Calculated properties

Q: What does DFT-PBEsol give for SrCaMg4O6 in C2?
A: The conventional cell volume is 275.2 Å³ and the number of atoms in the cell is 24.

Q: What does DFT-r2SCAN give for Sc3Co7B2 in R-3m?
A: The unit cell volume (hexagonal axes) is 430.6 Å³ and the number of atoms in the cell is 36.

Task: estimate the DFT-r2SCAN result for HfNb2Cu in P4/nmm, #129.
Answer: conventional cell volume 138.8 Å³ and number of atoms in the cell 8

Q: What does r²SCAN+U give for FeOsO4 in P21212, #18?
A: The unit-cell volume (12 atoms) is 126.2 Å³.

Task: estimate the r²SCAN+rVV10 result for Y2BiO5 in P1, #1.
Answer: unit cell volume (32 atoms) 457.9 Å³

Q: What does DFT-PBE give for HfZrRu3N5 in Imm2?
A: The volume of the unit cell is 217.7 Å³ and the number of atoms in the cell is 20.

Q: What does AM05 give for Ti3InO in Cmmm, #65?
A: The cell volume V (20 atoms) is 296.8 Å³ and the volume per atom is 14.84 Å³.

Task: estimate the PET-OMAD-S (machine-learned potential) result for MgZn4Te5 in I-4.
Answer: unit cell volume 580.4 Å³ and number of atoms in the cell 20

Q: What does DFT-r2SCAN give for Ti3TaC2N2 in R-3m, #166?
A: The conventional cell volume (hexagonal axes, Z = 3) is 241.9 Å³.

Q: What does DFT-r2SCAN give for ThCo3 in R-3m, #166?
A: The conventional cell volume (hexagonal axes) is 546.8 Å³, the number of atoms in the cell is 36 and the volume per atom is 15.19 Å³.

Q: What does vdW-DF3-opt2 give for PtSnO in P3m1, #156?
A: The unit cell volume (Z = 1) is 48.72 Å³ and the volume per atom is 16.24 Å³.

Task: estimate the DFT-r2SCAN result for La3AsO3 in R-3, #148.
Answer: unit-cell volume (hexagonal axes, Z = 6) 941.2 Å³

Q: What does PET-OMAD-S (machine-learned potential) give for CsNa2ScCl6 in R3, #146?
A: The unit cell volume (hexagonal axes) is 839.0 Å³ and the number of atoms in the cell is 30.

Task: estimate the DFT-HSE06 result for Mg2Zn5O7 in P21, #4.
Answer: unit cell volume (28 atoms) 333.2 Å³

Q: What does PET-MAD-S 1.6 (machine-learned potential) give for KO3I in P21/m, #11?
A: The unit cell volume is 192.3 Å³ and the number of atoms in the cell is 10.

Task: estimate the DFT-HSE06 result for Mg2Zn7V6O24 in I-4, #82.
Answer: unit cell volume 900.1 Å³, number of formula units Z 2 and volume per atom 11.54 Å³